DFT results

crystal & symmetry & method & ε$_2$^inter(0.5 eV) & ε$_2$^inter(0.75 eV) & ε$_2$^inter(1 eV) & ε$_2$^inter(1.25 eV) & ε$_2$^inter(1.5 eV) & ε$_2$^inter(2 eV) \\
\hline
orthorhombic Fe$_2$NiPt$_3$ & Cmmm, orthorhombic & DFT-r2SCAN & 34 & 33 & 32 & 35 & 30 & 29 \\